DFT results

Zn6La2Ge3 [No. 189], holes
functional: r2SCAN + SOC
remark: The undoped crystal's own electrons and holes change the coefficient by 10 μV/K or more up to 10²⁰ per cm³ at 300 K, up to 10²⁰ at 600 K and up to 10²¹ at 900 K, and the second set's often at heavier doping and lower temperature too. Those values, of which some even have their sign reversed, hang on the overlap, and on giving electrons and holes the same relaxation time. r2SCAN can close a real gap. HSE06 gives these bands no gap
Seebeck coefficient at 600 K (doping 1e+18 per cm³): -39 μV/K
Seebeck coefficient at 600 K (doping 1e+19 per cm³): -38 μV/K
Seebeck coefficient at 600 K (doping 1e+20 per cm³): -29 μV/K
Seebeck coefficient at 600 K (doping 1e+21 per cm³): 60 μV/K

Mg2BO3F [No. 62], electrons
functional: r2SCAN + SOC
Seebeck coefficient at 600 K (doping 1e+18 per cm³): -488 μV/K
Seebeck coefficient at 600 K (doping 1e+19 per cm³): -293 μV/K
Seebeck coefficient at 600 K (doping 1e+20 per cm³): -120 μV/K

GaBeCuSe3 [No. 8], holes
functional: HSE06 + SOC
Seebeck coefficient at 600 K (doping 1e+18 per cm³): 624 μV/K
Seebeck coefficient at 600 K (doping 1e+19 per cm³): 426 μV/K
Seebeck coefficient at 600 K (doping 1e+20 per cm³): 229 μV/K
Seebeck coefficient at 600 K (doping 1e+21 per cm³): 58 μV/K

TiNa2O3 [No. 15], holes
functional: HSE06 + SOC
Seebeck coefficient at 600 K (doping 1e+18 per cm³): 777 μV/K
Seebeck coefficient at 600 K (doping 1e+19 per cm³): 579 μV/K
Seebeck coefficient at 600 K (doping 1e+20 per cm³): 384 μV/K
Seebeck coefficient at 600 K (doping 1e+21 per cm³): 208 μV/K

SrSiTeO6 [No. 149], holes
functional: HSE06 + SOC
remark: The holes are so heavy that they may hop rather than move in bands, which the calculation assumes
Seebeck coefficient at 600 K (doping 1e+18 per cm³): 889 μV/K
Seebeck coefficient at 600 K (doping 1e+19 per cm³): 691 μV/K
Seebeck coefficient at 600 K (doping 1e+20 per cm³): 492 μV/K
Seebeck coefficient at 600 K (doping 1e+21 per cm³): 294 μV/K

ZnSiAsP [No. 24], electrons
functional: r2SCAN + SOC
Seebeck coefficient at 600 K (doping 1e+18 per cm³): -557 μV/K
Seebeck coefficient at 600 K (doping 1e+19 per cm³): -361 μV/K
Seebeck coefficient at 600 K (doping 1e+20 per cm³): -183 μV/K
Seebeck coefficient at 600 K (doping 1e+21 per cm³): -64 μV/K

AgCuTiTe3 [C2/m], electrons
functional: HSE06 + SOC
Seebeck coefficient at 600 K (doping 1e+18 per cm³): -41 μV/K
Seebeck coefficient at 600 K (doping 1e+19 per cm³): -385 μV/K
Seebeck coefficient at 600 K (doping 1e+20 per cm³): -234 μV/K
Seebeck coefficient at 600 K (doping 1e+21 per cm³): -48 μV/K

HgGeTe [No. 156], holes
functional: r2SCAN + SOC
remark: The undoped crystal's own electrons and holes change the coefficient by 10 μV/K or more up to 10²¹ per cm³ at 300 K, up to 10²¹ at 600 K and up to 10²¹ at 900 K, and the second set's often at heavier doping and lower temperature too. Those values, of which some even have their sign reversed, hang on the overlap, and on giving electrons and holes the same relaxation time. r2SCAN can close a real gap. HSE06 gives these bands no gap
Seebeck coefficient at 600 K (doping 1e+18 per cm³): -11 μV/K
Seebeck coefficient at 600 K (doping 1e+19 per cm³): -11 μV/K
Seebeck coefficient at 600 K (doping 1e+20 per cm³): -11 μV/K
Seebeck coefficient at 600 K (doping 1e+21 per cm³): -9 μV/K

MgTb2Ge2 [No. 127], electrons
functional: DFT-HSE06
Seebeck coefficient at 600 K (doping 1e+18 per cm³): 4 μV/K
Seebeck coefficient at 600 K (doping 1e+19 per cm³): 4 μV/K
Seebeck coefficient at 600 K (doping 1e+20 per cm³): 4 μV/K
Seebeck coefficient at 600 K (doping 1e+21 per cm³): 3 μV/K

Hg3AsS4Cl [No. 186], holes
functional: HSE06 + SOC
Seebeck coefficient at 600 K (doping 1e+18 per cm³): 708 μV/K
Seebeck coefficient at 600 K (doping 1e+19 per cm³): 509 μV/K
Seebeck coefficient at 600 K (doping 1e+20 per cm³): 310 μV/K
Seebeck coefficient at 600 K (doping 1e+21 per cm³): 107 μV/K

V4Nb3TaO20 [No. 6], holes
functional: r2SCAN + SOC
Seebeck coefficient at 600 K (doping 1e+18 per cm³): 750 μV/K
Seebeck coefficient at 600 K (doping 1e+19 per cm³): 552 μV/K
Seebeck coefficient at 600 K (doping 1e+20 per cm³): 354 μV/K
Seebeck coefficient at 600 K (doping 1e+21 per cm³): 159 μV/K

Hf2NiS4 [No. 8], electrons
functional: HSE06 + SOC
Seebeck coefficient at 600 K (doping 1e+18 per cm³): -672 μV/K
Seebeck coefficient at 600 K (doping 1e+19 per cm³): -475 μV/K
Seebeck coefficient at 600 K (doping 1e+20 per cm³): -280 μV/K
Seebeck coefficient at 600 K (doping 1e+21 per cm³): -103 μV/K

Ba3BO3As [No. 194], holes
functional: r2SCAN + SOC
Seebeck coefficient at 600 K (doping 1e+18 per cm³): 690 μV/K
Seebeck coefficient at 600 K (doping 1e+19 per cm³): 492 μV/K
Seebeck coefficient at 600 K (doping 1e+20 per cm³): 292 μV/K
Seebeck coefficient at 600 K (doping 1e+21 per cm³): 89 μV/K

WSc2O6 [No. 136], electrons
functional: HSE06 + SOC
Seebeck coefficient at 600 K (doping 1e+18 per cm³): -722 μV/K
Seebeck coefficient at 600 K (doping 1e+19 per cm³): -524 μV/K
Seebeck coefficient at 600 K (doping 1e+20 per cm³): -326 μV/K
Seebeck coefficient at 600 K (doping 1e+21 per cm³): -133 μV/K

Be2(BO3)(OH)·H2O [P1], electrons
functional: HSE06 + SOC
Seebeck coefficient at 600 K (doping 1e+18 per cm³): -504 μV/K
Seebeck coefficient at 600 K (doping 1e+19 per cm³): -308 μV/K
Seebeck coefficient at 600 K (doping 1e+20 per cm³): -132 μV/K

BaYAuTe2Se [Cmcm], electrons
functional: HSE06 + SOC
Seebeck coefficient at 600 K (doping 1e+18 per cm³): -534 μV/K
Seebeck coefficient at 600 K (doping 1e+19 per cm³): -338 μV/K
Seebeck coefficient at 600 K (doping 1e+20 per cm³): -160 μV/K
Seebeck coefficient at 600 K (doping 1e+21 per cm³): -53 μV/K

MgRb3H5 [No. 140], electrons
functional: HSE06 + SOC
Seebeck coefficient at 600 K (doping 1e+18 per cm³): -666 μV/K
Seebeck coefficient at 600 K (doping 1e+19 per cm³): -468 μV/K
Seebeck coefficient at 600 K (doping 1e+20 per cm³): -274 μV/K
Seebeck coefficient at 600 K (doping 1e+21 per cm³): -104 μV/K

SnHg2SiP4 [No. 82], electrons
functional: r2SCAN + SOC
remark: The undoped crystal's own electrons and holes change the coefficient by 10 μV/K or more up to 10¹⁸ per cm³ at 900 K, and the second set's often at heavier doping and lower temperature too. Those values hang on the gap, and on giving electrons and holes the same relaxation time. r2SCAN usually makes a gap too narrow. HSE06 gives these bands a gap of 1.17 eV
Seebeck coefficient at 600 K (doping 1e+18 per cm³): -269 μV/K
Seebeck coefficient at 600 K (doping 1e+19 per cm³): -123 μV/K
Seebeck coefficient at 600 K (doping 1e+20 per cm³): -98 μV/K

K2SbF5 [No. 63], holes
functional: HSE06 + SOC
remark: The holes are so heavy that they may hop rather than move in bands, which the calculation assumes
Seebeck coefficient at 600 K (doping 1e+18 per cm³): 794 μV/K
Seebeck coefficient at 600 K (doping 1e+19 per cm³): 595 μV/K
Seebeck coefficient at 600 K (doping 1e+20 per cm³): 397 μV/K
Seebeck coefficient at 600 K (doping 1e+21 per cm³): 196 μV/K

sylvanite AuAgTe4, holes
functional: r2SCAN + SOC
remark: The undoped crystal's own electrons and holes change the coefficient by 10 μV/K or more up to 10²⁰ per cm³ at 300 K, up to 10²⁰ at 600 K and up to 10²⁰ at 900 K, and the second set's often at heavier doping and lower temperature too. Those values, of which some even have their sign reversed, hang on the overlap, and on giving electrons and holes the same relaxation time. r2SCAN can close a real gap. HSE06 gives these bands a gap of 0.05 eV
Seebeck coefficient at 600 K (doping 1e+18 per cm³): -5 μV/K
Seebeck coefficient at 600 K (doping 1e+19 per cm³): 4 μV/K
Seebeck coefficient at 600 K (doping 1e+20 per cm³): 77 μV/K
Seebeck coefficient at 600 K (doping 1e+21 per cm³): 75 μV/K

rankinite (Ca3Si2O7), holes
functional: r2SCAN + SOC
Seebeck coefficient at 600 K (doping 1e+18 per cm³): 726 μV/K
Seebeck coefficient at 600 K (doping 1e+19 per cm³): 527 μV/K
Seebeck coefficient at 600 K (doping 1e+20 per cm³): 330 μV/K
Seebeck coefficient at 600 K (doping 1e+21 per cm³): 138 μV/K

La2TeO6 [No. 19], electrons
functional: r2SCAN + SOC
Seebeck coefficient at 600 K (doping 1e+18 per cm³): -541 μV/K
Seebeck coefficient at 600 K (doping 1e+19 per cm³): -344 μV/K
Seebeck coefficient at 600 K (doping 1e+20 per cm³): -162 μV/K
Seebeck coefficient at 600 K (doping 1e+21 per cm³): -33 μV/K

KPF6 [No. 148], electrons
functional: HSE06 + SOC
Seebeck coefficient at 600 K (doping 1e+18 per cm³): -515 μV/K
Seebeck coefficient at 600 K (doping 1e+19 per cm³): -319 μV/K
Seebeck coefficient at 600 K (doping 1e+20 per cm³): -140 μV/K

BiBa5SbO2 [No. 123], holes
functional: r2SCAN + SOC
remark: The undoped crystal's own electrons and holes change the coefficient by 10 μV/K or more up to 10¹⁸ per cm³ at 600 K and up to 10¹⁹ at 900 K, and the second set's often at heavier doping and lower temperature too. Those values, of which some even have their sign reversed, hang on the gap, and on giving electrons and holes the same relaxation time. r2SCAN usually makes a gap too narrow. HSE06 gives these bands a gap of 0.52 eV
Seebeck coefficient at 600 K (doping 1e+18 per cm³): 261 μV/K
Seebeck coefficient at 600 K (doping 1e+19 per cm³): 266 μV/K
Seebeck coefficient at 600 K (doping 1e+20 per cm³): 131 μV/K
Seebeck coefficient at 600 K (doping 1e+21 per cm³): 57 μV/K

TiS2 [No. 186], holes
functional: HSE06 + SOC
Seebeck coefficient at 600 K (doping 1e+18 per cm³): 514 μV/K
Seebeck coefficient at 600 K (doping 1e+19 per cm³): 353 μV/K
Seebeck coefficient at 600 K (doping 1e+20 per cm³): 179 μV/K
Seebeck coefficient at 600 K (doping 1e+21 per cm³): 64 μV/K

Tm2O2S [P-3m1], electrons
functional: r2SCAN + SOC
Seebeck coefficient at 600 K (doping 1e+18 per cm³): -600 μV/K
Seebeck coefficient at 600 K (doping 1e+19 per cm³): -403 μV/K
Seebeck coefficient at 600 K (doping 1e+20 per cm³): -216 μV/K
Seebeck coefficient at 600 K (doping 1e+21 per cm³): -79 μV/K

MgEr2Ge2 [No. 127], electrons
functional: r2SCAN + SOC
remark: The undoped crystal's own electrons and holes change the coefficient by 10 μV/K or more up to 10²¹ per cm³ at 300 K, up to 10²¹ at 600 K and up to 10²¹ at 900 K, and the second set's often at heavier doping and lower temperature too. Those values, of which some even have their sign reversed, hang on the overlap, and on giving electrons and holes the same relaxation time. r2SCAN can close a real gap. In the DFT code and without spin-orbit coupling, HSE06 gives these bands no gap
Seebeck coefficient at 600 K (doping 1e+18 per cm³): 4 μV/K
Seebeck coefficient at 600 K (doping 1e+19 per cm³): 4 μV/K
Seebeck coefficient at 600 K (doping 1e+20 per cm³): 4 μV/K
Seebeck coefficient at 600 K (doping 1e+21 per cm³): 5 μV/K

MoWTe4 [No. 35], holes
functional: HSE06 + SOC
Seebeck coefficient at 600 K (doping 1e+18 per cm³): 585 μV/K
Seebeck coefficient at 600 K (doping 1e+19 per cm³): 387 μV/K
Seebeck coefficient at 600 K (doping 1e+20 per cm³): 198 μV/K
Seebeck coefficient at 600 K (doping 1e+21 per cm³): 70 μV/K

CaZr4P6O24 [No. 148], holes
functional: HSE06 + SOC
remark: The holes are so heavy that they may hop rather than move in bands, which the calculation assumes
Seebeck coefficient at 600 K (doping 1e+18 per cm³): 764 μV/K
Seebeck coefficient at 600 K (doping 1e+19 per cm³): 566 μV/K
Seebeck coefficient at 600 K (doping 1e+20 per cm³): 368 μV/K
Seebeck coefficient at 600 K (doping 1e+21 per cm³): 177 μV/K

ScBa2SbO6 [No. 225], holes
functional: r2SCAN + SOC
Seebeck coefficient at 600 K (doping 1e+18 per cm³): 810 μV/K
Seebeck coefficient at 600 K (doping 1e+19 per cm³): 611 μV/K
Seebeck coefficient at 600 K (doping 1e+20 per cm³): 413 μV/K
Seebeck coefficient at 600 K (doping 1e+21 per cm³): 216 μV/K

Zr2O(PO4)2 [Cmce], holes
functional: r2SCAN + SOC
Seebeck coefficient at 600 K (doping 1e+18 per cm³): 786 μV/K
Seebeck coefficient at 600 K (doping 1e+19 per cm³): 588 μV/K
Seebeck coefficient at 600 K (doping 1e+20 per cm³): 390 μV/K
Seebeck coefficient at 600 K (doping 1e+21 per cm³): 199 μV/K

Sr3WO6 [Cc], holes
functional: r2SCAN + SOC
remark: The holes are so heavy that they may hop rather than move in bands, which the calculation assumes
Seebeck coefficient at 600 K (doping 1e+18 per cm³): 784 μV/K
Seebeck coefficient at 600 K (doping 1e+19 per cm³): 586 μV/K
Seebeck coefficient at 600 K (doping 1e+20 per cm³): 388 μV/K
Seebeck coefficient at 600 K (doping 1e+21 per cm³): 189 μV/K